- ZnCdGeSe4 (I-4, no. 82): PET-MAD-S 1.6 (machine-learned potential) unit-cell volume (14 atoms) 371.8 Å³
- GdPt2In (P63/mmc, no. 194): r2SCAN meta-GGA unit cell volume 163.9 Å³, number of atoms in the cell 8
- CdMg3S3Se (Pmm2): PET-OMAD-S (machine-learned potential) cell volume (8 atoms) 191.4 Å³
- Ba2CdTeO6 (R-3, no. 148): r²SCAN+D3(BJ)-ATM cell volume V (hexagonal axes) 436.7 Å³, number of formula units Z 3
- CdGa4 (I4/m, no. 87): r²SCAN+rVV10 volume of the conventional unit cell (Z = 2) 184.5 Å³
- Nb6C (P21/m): r2SCAN meta-GGA unit-cell volume (Z = 10) 1146 Å³
- cubic CsPbBr3 (Pm-3m, no. 221): CHGNet 0.3.0 (machine-learned potential) cell volume 219.0 Å³, number of atoms in the cell 5
- Zn3Se2Te (P3m1, no. 156): r²SCAN+SOC volume of the conventional unit cell 296.1 Å³, number of atoms in the cell 12, volume per atom 24.67 Å³
- Al2PAs (P3m1, no. 156): r2SCAN meta-GGA volume of the conventional unit cell 260.4 Å³, number of atoms in the cell 12
- Tm2V17B2 (C2/m, no. 12): DFT (PBE) unit cell volume 620.3 Å³, number of atoms in the cell 42
- ScAgAu2Ga2 (P-3m1, no. 164): r2SCAN meta-GGA unit cell volume (6 atoms) 106.1 Å³, volume per atom 17.68 Å³
- CaPbTe2 (P4/mmm, no. 123): PET-OMAD-S (machine-learned potential) cell volume 130.0 Å³, number of atoms in the cell 4, volume per atom 32.50 Å³
- TaVCo (P4/nbm, no. 125): r2SCAN meta-GGA unit cell volume 334.4 Å³, number of formula units Z 8, volume per atom 13.94 Å³
- YAg2ScSe4 (P2/m, no. 10): r2SCAN meta-GGA cell volume V (8 atoms) 185.0 Å³, volume per atom 23.13 Å³
- B2 RuSi: PET-OMAD-S (machine-learned potential) volume of the conventional unit cell 24.61 Å³, number of atoms in the cell 2, volume per atom 12.30 Å³
- Ta2Cr2MoFe (C2/m): DFT (PBEsol) volume of the conventional unit cell 168.6 Å³, number of formula units Z 2, volume per atom 14.05 Å³
- SnTe2 (R-3m, no. 166): rVV10 (remark: doubtful: it relaxed to a cell whose proportions differ from the given one's by over 8%) volume of the conventional unit cell (hexagonal axes, 18 atoms) 596.0 Å³
- Li2Sn(OH)6 (P21/c, no. 14): HSE06 hybrid DFT cell volume V (Z = 2) 257.1 Å³, volume per atom 8.570 Å³
- Y6IrZn5 (Cmmm, no. 65): r2SCAN meta-GGA conventional cell volume (24 atoms) 529.0 Å³
- ScRh2Si (Cmcm): r2SCAN meta-GGA unit cell volume (Z = 4) 238.2 Å³
- Mg3Zn3Te2Se4 (Cm, no. 8): PET-OMat-S+D3(BJ) (machine-learned potential) cell volume V (24 atoms) 629.5 Å³
- RbAg3Se2 (C2/m): MACE-MPA-0 (machine-learned potential) volume of the unit cell (24 atoms) 627.0 Å³
- L12-ordered Fe3Pt: MEAM (force field) volume of the conventional unit cell (4 atoms) 50.47 Å³
- WTeO6 (R-3): r²SCAN+D4 unit cell volume (hexagonal axes) 287.3 Å³, number of atoms in the cell 24